DFT results

Q: What does r²SCAN+rVV10 give for Ca2Ge2Bi (Cmmm) (remark: elastically unstable)?
A: The elastic stiffness constant C11 is 84.1 GPa, the elastic stiffness constant C12 is 49.4 GPa, the elastic stiffness constant C13 is 30.6 GPa, the elastic stiffness constant C22 is 122 GPa, the elastic stiffness constant C23 is 4.3 GPa and the elastic stiffness constant C33 is 89.6 GPa.